Calculations on neutral antisite strontium on the magnesium sublattice in Sr3MgAl8 (space group #160) (supercell size: 48 atoms) with DFT (LDA) yield a density of states within about 0.4 eV of the Fermi energy of 0.549 states/eV per atom.
With DFT-HSE06, we obtain for a neutral boron interstitial in RuIr6Ga (space group #123) (supercell size: 32 atoms) a density of states within about 0.4 eV of the Fermi energy of 0.422 states/eV per atom.
Calculations on a substitutional gold impurity at the ruthenium site (site 5 of 11) in Ru11Rh3 (space group #156) (doped with 9.09% gold) with HSE03 yield a density of states within about 0.4 eV of the Fermi energy of 0.776 states/eV per atom.
With DFT-PBEsol, we obtain for a neutral vacancy on the platinum sublattice in Rh2Pt (space group #164) (supercell size: 27 atoms) a density of states within about 0.4 eV of the Fermi energy of 1.450 states/eV per atom.
With DFT-HSE06, we obtain for a neutral nitrogen interstitial in Pd12CuSn6 (space group #148) (supercell size: 38 atoms) a density of states within about 0.4 eV of the Fermi energy of 0.278 states/eV per atom.
Calculations on Ca2LaGeN (space group #123) with MVS yield a density of states within about 0.4 eV of the Fermi energy of 0.040 states/eV per atom.
With HSE12+SOC, we obtain for ZrTa5 (space group #10) a density of states within about 0.4 eV of the Fermi energy of 1.021 states/eV per atom.
Calculations on IrPdGe (space group #129) with DFT-PBEsol yield a density of states within about 0.4 eV of the Fermi energy of 0.716 states/eV per atom.